Computed values

* BiCdO₂I in I4mm, No. 107: r2SCAN, averaged at 300 K mean hole mass 0.99 mₑ
* TlIn₃I₄ in Pm, No. 6: r2SCAN+rVV10, averaged at 300 K mean hole mass 0.34 mₑ